First-principles data

SevenNet-l3i5 (machine-learned potential) run on Ca3ZnO4 (space group P4/mmm) finished: unit cell volume (Z = 1) = 105.6 Å³
PET-OMat-S (machine-learned potential) run on Ca2AsBr (space group P-6m2) finished: unit cell volume (4 atoms) = 134.2 Å³
PET-OMAD-S (machine-learned potential) run on tetragonal LaTiSi (space group P4/nmm) finished: unit cell volume = 132.6 Å³, number of formula units Z = 2
DFT (r2SCAN) run on tetragonal ZnAl2GeN4 (space group I-42m) finished: unit cell volume (16 atoms) = 173.6 Å³